When Rb2PbTe2 (P21/c) is calculated with r²SCAN+rVV10, the energy above the convex hull is 31 meV atom⁻¹, the cohesive energy is 2.86 eV per atom, the crystal density is 4.67 g cm⁻³ and the ΔE_f with SOC is -0.883 eV per atom.
When AgGaCr4S8 (F-43m) is calculated with r²SCAN, the energy above the convex hull is 0.0 meV atom⁻¹, the cohesive energy is 4.05 eV per atom and the crystal density is 4.14 g cm⁻³.
We ran r²SCAN+rVV10 on rhombohedral I2 Pb2 Po1 (R-3m) and found that its energy above the convex hull is 17 meV atom⁻¹, its cohesive energy is 2.87 eV per atom, its crystal density is 7.27 g cm⁻³ and its ΔE_f with SOC is -0.447 eV per atom.
When monoclinic C18H14N2O2S2 (P2_1/c) is calculated with r²SCAN+rVV10, the energy above the convex hull is 234 meV atom⁻¹, the cohesive energy is 5.14 eV per atom and the crystal density is 1.61 g cm⁻³.